Computed values

Crystal  Space group  Functional  Remark  Result  expt.
Co$_{70}$Fe$_{18}$P$_{12}$ amorphous alloy  -  r2SCAN  a learned potential made the glass  gravimetric density 8.197 g/cm3; mean coordination number 12.355; bond length averaged over all bonds 2.508 Å; ΔE$_{f}$ -0.037 eV per atom  -
rhombohedral Po  R-3m  r²SCAN+rVV10  -  volumetric mass density 9.52 g/cm3  density 9.4 g/cm³ (β, simple rhombohedral)